* tetragonal SrMg<sub>2</sub>Ir<sub>4</sub>Si<sub>4</sub> (space group I-42m): PET-MAD-S 1.6 (machine-learned potential) elastic constant C<sub>44</sub> 73.40 GPa, ν<sub>VRH</sub> 0.293, longitudinal wave speed c<sub>L</sub> in a polycrystal 5.176 km/s, transverse elastic wave velocity in the polycrystal 2.801 km/s, θ<sub>D</sub>^el 355.7 K